formula & symmetry & method & result \\
\hline
triclinic C$_{30}$H$_{40}$S$_2$ & P$\bar{1}$ & r2SCAN+rVV10 & m$_e$* at 23° from [110] 0.81 m0; m$_e$* at 17° from [1$\bar{1}$0] 4.3 m0 \\
rhombohedral AgIn(SO$_4$)$_2$ & R$\bar{3}$ & r²SCAN & m$_e$* (∥ ab) 0.49 m0; conduction-band effective mass along c 0.52 m0 \\
CsRbGeOS2 & C2/m & r2SCAN+rVV10 & m$_e$* at 3° from [10$\bar{1}$] 0.34 m0; electron effective mass at 23° from the normal to the ab plane 0.43 m0; effective electron mass in the b direction 0.65 m0 \\
orthorhombic Cs$_2$Cd$_3$Te$_4$ & Ibam & r2SCAN+rVV10 & conduction-band effective mass along c 0.19 m0; electron m* (∥ a) 0.24 m0; effective electron mass in the b direction 0.24 m0 \\